First-principles data

TlRhF6 (C2/m) by r2SCAN+rVV10 => hole effective mass along a direction 17° from [10−1] 5.7 m₀, hole effective mass along a direction 19° from [101] 12 m₀
Bi2AlS4Cl (C2/m) by r2SCAN+rVV10 => hole effective mass along a direction 4° from [101] 0.47 m₀, m_h* (∥ b) 0.55 m₀, hole effective mass along a direction 16° from [10−1] 4.8 m₀
CsRb2TaPo4 (I-42m) by r2SCAN+rVV10 => ab-plane hole mass 0.86 m₀, hole mass parallel to the c-axis 0.84 m₀
CdGa2SiO6 (C2/c) by DFT-r2SCAN => hole mass parallel to the c-axis 9.8 m₀, m_h* (⊥ bc plane) 13 m₀, m_h* (∥ b) 41 m₀
stannite Cu2MnSnSe4 (I-42m) by DFT-r2SCAN => ab-plane hole mass 1.1 m₀, hole mass parallel to the c-axis 0.91 m₀
Ca5Al2P6 (Pbam) by DFT-r2SCAN => hole mass parallel to the c-axis 0.24 m₀, m_h* (∥ b) 2.4 m₀
V2O3(OH) (Pm) by r2SCAN+U => m_h* (∥ b) 3.4 m₀, hole effective mass at 5° from the normal to the ab plane 5.9 m₀, hole effective mass at 5° from the a axis 6.1 m₀
Y2RuO6 (P21/c) by DFT-r2SCAN => m_h* (∥ b) 5.0 m₀, hole effective mass along a direction 17° from [10−1] 9.7 m₀, hole effective mass along a direction 13° from [101] 26 m₀
TlMgF5 (C2/c) by DFT-r2SCAN => hole effective mass at 10° from the a axis 5.7 m₀, hole effective mass at 10° from the normal to the ab plane 15 m₀, m_h* (∥ b) 21 m₀
CsBiO3 (R-3) by DFT-r2SCAN => ab-plane hole mass 10 m₀, hole mass parallel to the c-axis 9.4 m₀
Li2PrIrH8 (P-3m1) by DFT-r2SCAN => ab-plane hole mass 0.24 m₀, hole mass parallel to the c-axis 6.5 m₀
V2O3F (Cmcm) by r2SCAN+U => hole eff. mass (a direction) 6.0 m₀, m_h* (∥ b) 11 m₀, hole mass parallel to the c-axis 17 m₀
MgBe2As2 (P-3m1) by DFT-r2SCAN => ab-plane hole mass 0.47 m₀, hole mass parallel to the c-axis 1.2 m₀
NpHI2 (Cm) by r2SCAN+rVV10 => hole eff. mass (a direction) 8.9 m₀, m_h* (∥ b) 20 m₀
C9H9NO4 (P-1) by r2SCAN+rVV10 => hole eff. mass (a direction) 1.3 m₀, hole effective mass along a direction 7° from [01−1] 26 m₀
Gd2S3-type Y2O3 (Pnma) by DFT-r2SCAN => hole eff. mass (a direction) 1.9 m₀, hole mass parallel to the c-axis 2.6 m₀, m_h* (∥ b) 4.1 m₀
LaAlUO6 (P-31c) by DFT-r2SCAN => ab-plane hole mass 2.5 m₀, hole mass parallel to the c-axis 1.9 m₀
LiPbVO4 (P21/m) by r2SCAN+rVV10 => hole effective mass at 18° from the normal to the ab plane 2.1 m₀, m_h* (∥ b) 3.7 m₀, hole effective mass at 18° from the a axis 7.0 m₀
strontium bromapatite (Sr5(PO4)3Br) by DFT-r2SCAN => ab-plane hole mass 6.3 m₀, hole mass parallel to the c-axis 3.6 m₀
K2SrNpTe4 (P2/m) by r2SCAN+rVV10 => hole eff. mass (a direction) 0.41 m₀, m_h* (∥ b) 2.9 m₀
La2MgNiO6 (C2/m) by r2SCAN+U => m_h* (∥ b) 1.4 m₀, m_h at 4° to [001] 5.4 m₀, hole mass 4° off the bc-plane normal 6.1 m₀
CoMn2TiO6 (R3) by r2SCAN+U => ab-plane hole mass 1.6 m₀, hole mass parallel to the c-axis 1.4 m₀
CsRbGeO2S (C2/m) by DFT-r2SCAN => m_h* (∥ b) 1.0 m₀, hole effective mass at 5° from the normal to the ab plane 2.0 m₀, hole effective mass at 5° from the a axis 6.3 m₀
Sr2ZnP2 (Ibam) by r2SCAN+rVV10 => m_h* (∥ b) 0.41 m₀, hole mass parallel to the c-axis 1.0 m₀, hole eff. mass (a direction) 1.4 m₀